Simulation summary

DFT-r2SCAN run on AlRh4Mg3 [No. 166] finished: total magnetic moment = 0.00 μB per formula unit